YRuGa3 in Pm-3m, (110) surface, ending in 2 Ga over Y2Ru2 and, on the other side, ending in YRuGa5 over 2 Ga; DFT (r2SCAN); mean specific surface energy 1.45 J/m^2; directionally averaged mean tensile surface stress f 2.1 N/m
rhombohedral UCaO4, neutral vacancy on the U sublattice, 24-atom cell; hybrid DFT (HSE06); calculated HOMO-LUMO energy gap ΔEHL 0.000 eV; M_tot per cell 6 Bohr magnetons; largest local magnetic moment (spin contribution) 0.791 Bohr magnetons
Zr6Co2N in C2/m, (101) surface; DFT (r2SCAN); WF 3.7 eV
Br4 Cs3 Fr3 H2 in C2/m; PET-MAD-S 1.6 (machine-learned potential); formation energy from the elements -1.4 eV atom⁻¹
Cs3Ge2Cl9 in P3m1; r2SCAN+rVV10; barycentre of the filled part of the Cl 3p band referenced to the valence band edge Ev -2.51 eV
Al1 Ir1 Ti1 Zn1 in F-43m; r2SCAN + SOC (remark: The undoped crystal's own electrons and holes change the coefficient by 10 μV/K or more up to 10¹⁹ per cm³ at 600 K and up to 10²⁰ at 900 K, and the second set's often at heavier doping and lower temperature too. Those values hang on the gap, and on giving electrons and holes the same relaxation time. HSE06 gives these bands a gap of 0.71 eV); intrinsic electrical conductivity divided by the relaxation time at room temperature 0.0027 ×10¹⁸ per Ω m s; intrinsic electrical conductivity divided by the relaxation time at 600 K 0.36 ×10¹⁸ per Ω m s; intrinsic electrical conductivity divided by the relaxation time at 900 K 2.5 ×10¹⁸ per Ω m s
La1 O6 Rh2 Sr1 in Imm2; DFT (r2SCAN); free-carrier plasma frequency 1.64 eV; rms band velocity at the Fermi level 1.78 ×10⁵ m/s; figure of merit ρ0λ 35.5 ×10⁻¹⁶ Ω m²; smallest principal plasma frequency 1.33 eV; ωp,max 1.82 eV; product of resistivity and electron mean free path along the most favourable axis 31.9 ×10⁻¹⁶ Ω m²
Ge1 Sc2 Te4 in C2/m, at 300 K; r2SCAN+rVV10; 50% thermal conductivity accumulation frequency 38 cm-1; 90% thermal conductivity accumulation frequency 113 cm-1
Ge3 La2 Zn6 in P-62m; HSE06 + SOC; thermopower S (undoped, a direction, 300 K) -37 uV/K; thermopower S (undoped, a direction, 600 K) -46 uV/K; thermopower S (undoped, a direction, 900 K) -34 uV/K; intrinsic c-axis thermopower at room temperature -32 uV/K; intrinsic c-axis thermopower at 600 K -41 uV/K; intrinsic c-axis thermopower at 900 K -37 uV/K
B3 V2 in Cmcm, +3% uniaxial strain along [100]; PET-OMat-S (machine-learned potential); E_strain 9.093 meV per atom; uniaxial normal stress (compression negative) 10.89 GPa
Co1 Mg1 O6 Ru1 in P-31c; r2SCAN+U; asymmetry parameter of the electric field gradient at Ru 0.00; magnitude of e²qQ/h at the Ru site 62.9 MHz; highest-frequency Ru NQR line 18.9 MHz; Vzz(O) 2.30 ×10²¹ V/m²; asymmetry parameter of the electric field gradient at O 0.73; magnitude of e²qQ/h at the O site 1.43 MHz
palladium thiophosphate (Pd3P2S8) in P-3m1, vanadium substituting for Pd; r2SCAN+rVV10 with HSE06 band edges; emission FWHM at room temperature for hole capture in charge state 0 0.29 eV